At the r2SCAN + spin-orbit coupling level, holes in orthorhombic BaCO3 (Pnma) shows a 900 K Seebeck coefficient when doped to 1e+18 carriers per cubic centimeter of 812 μV K⁻¹, a 900 K Seebeck coefficient when doped to 1e+19 carriers per cubic centimeter of 614 μV K⁻¹, a 900 K Seebeck coefficient when doped to 1e+20 carriers per cubic centimeter of 415 μV K⁻¹ and a 900 K Seebeck coefficient when doped to 1e+21 carriers per cubic centimeter of 217 μV K⁻¹. According to HSE06 + spin-orbit coupling, electrons in BeZnGe2As4 (I-42m) has a 900 K Seebeck coefficient when doped to 1e+18 carriers per cubic centimeter of -181 μV K⁻¹, a 900 K Seebeck coefficient when doped to 1e+19 carriers per cubic centimeter of -243 μV K⁻¹ and a 900 K Seebeck coefficient when doped to 1e+20 carriers per cubic centimeter of -116 μV K⁻¹. At the HSE06 + spin-orbit coupling level, electrons in CuC2N3 (Cmcm) shows a 900 K Seebeck coefficient when doped to 1e+18 carriers per cubic centimeter of -608 μV K⁻¹, a 900 K Seebeck coefficient when doped to 1e+19 carriers per cubic centimeter of -411 μV K⁻¹, a 900 K Seebeck coefficient when doped to 1e+20 carriers per cubic centimeter of -221 μV K⁻¹ and a 900 K Seebeck coefficient when doped to 1e+21 carriers per cubic centimeter of -80 μV K⁻¹. According to r2SCAN + spin-orbit coupling, holes in Ta2Pt3S8 (Pbam) (remark: The undoped crystal's own electrons and holes change the coefficient by 10 μV/K or more up to 10¹⁸ per cm³ at 600 K and up to 10¹⁹ at 900 K, and the second set's often at heavier doping and lower temperature too. Those values, of which some even have their sign reversed, hang on the gap, and on giving electrons and holes the same relaxation time. r2SCAN usually makes a gap too narrow) has a 900 K Seebeck coefficient when doped to 1e+18 carriers per cubic centimeter of -184 μV K⁻¹, a 900 K Seebeck coefficient when doped to 1e+19 carriers per cubic centimeter of 398 μV K⁻¹, a 900 K Seebeck coefficient when doped to 1e+20 carriers per cubic centimeter of 303 μV K⁻¹ and a 900 K Seebeck coefficient when doped to 1e+21 carriers per cubic centimeter of 138 μV K⁻¹. At the HSE06 + spin-orbit coupling level, electrons in BaMg(SO4)2 (R-3) shows a 900 K Seebeck coefficient when doped to 1e+18 carriers per cubic centimeter of -561 μV K⁻¹, a 900 K Seebeck coefficient when doped to 1e+19 carriers per cubic centimeter of -365 μV K⁻¹, a 900 K Seebeck coefficient when doped to 1e+20 carriers per cubic centimeter of -188 μV K⁻¹ and a 900 K Seebeck coefficient when doped to 1e+21 carriers per cubic centimeter of -97 μV K⁻¹. According to r2SCAN + spin-orbit coupling, holes in Ca3MgO4 (Pmmm) has a 900 K Seebeck coefficient when doped to 1e+18 carriers per cubic centimeter of 812 μV K⁻¹, a 900 K Seebeck coefficient when doped to 1e+19 carriers per cubic centimeter of 613 μV K⁻¹, a 900 K Seebeck coefficient when doped to 1e+20 carriers per cubic centimeter of 416 μV K⁻¹ and a 900 K Seebeck coefficient when doped to 1e+21 carriers per cubic centimeter of 226 μV K⁻¹. According to r2SCAN + spin-orbit coupling, electrons in SnNS (P2_1/c) has a 900 K Seebeck coefficient when doped to 1e+18 carriers per cubic centimeter of -672 μV K⁻¹, a 900 K Seebeck coefficient when doped to 1e+19 carriers per cubic centimeter of -475 μV K⁻¹, a 900 K Seebeck coefficient when doped to 1e+20 carriers per cubic centimeter of -283 μV K⁻¹ and a 900 K Seebeck coefficient when doped to 1e+21 carriers per cubic centimeter of -126 μV K⁻¹. According to r2SCAN + spin-orbit coupling, holes in Ba3In2WO9 (P-3m1) has a 900 K Seebeck coefficient when doped to 1e+18 carriers per cubic centimeter of 830 μV K⁻¹, a 900 K Seebeck coefficient when doped to 1e+19 carriers per cubic centimeter of 632 μV K⁻¹, a 900 K Seebeck coefficient when doped to 1e+20 carriers per cubic centimeter of 433 μV K⁻¹ and a 900 K Seebeck coefficient when doped to 1e+21 carriers per cubic centimeter of 234 μV K⁻¹. According to r2SCAN + spin-orbit coupling, holes in SiPN3 (P2_1) has a 900 K Seebeck coefficient when doped to 1e+18 carriers per cubic centimeter of 801 μV K⁻¹, a 900 K Seebeck coefficient when doped to 1e+19 carriers per cubic centimeter of 603 μV K⁻¹, a 900 K Seebeck coefficient when doped to 1e+20 carriers per cubic centimeter of 405 μV K⁻¹ and a 900 K Seebeck coefficient when doped to 1e+21 carriers per cubic centimeter of 210 μV K⁻¹. According to HSE06 + spin-orbit coupling, electrons in BaSrZn2F8 (I-4) has a 900 K Seebeck coefficient when doped to 1e+18 carriers per cubic centimeter of -560 μV K⁻¹, a 900 K Seebeck coefficient when doped to 1e+19 carriers per cubic centimeter of -363 μV K⁻¹ and a 900 K Seebeck coefficient when doped to 1e+20 carriers per cubic centimeter of -177 μV K⁻¹. According to HSE06 + spin-orbit coupling, holes in CdI2-type MgI2 (P-3m1) has a 900 K Seebeck coefficient when doped to 1e+18 carriers per cubic centimeter of 724 μV K⁻¹, a 900 K Seebeck coefficient when doped to 1e+19 carriers per cubic centimeter of 526 μV K⁻¹, a 900 K Seebeck coefficient when doped to 1e+20 carriers per cubic centimeter of 329 μV K⁻¹ and a 900 K Seebeck coefficient when doped to 1e+21 carriers per cubic centimeter of 147 μV K⁻¹. According to HSE06 + spin-orbit coupling, holes in CaYAlO4 (I4mm) has a 900 K Seebeck coefficient when doped to 1e+18 carriers per cubic centimeter of 752 μV K⁻¹, a 900 K Seebeck coefficient when doped to 1e+19 carriers per cubic centimeter of 554 μV K⁻¹, a 900 K Seebeck coefficient when doped to 1e+20 carriers per cubic centimeter of 359 μV K⁻¹ and a 900 K Seebeck coefficient when doped to 1e+21 carriers per cubic centimeter of 187 μV K⁻¹.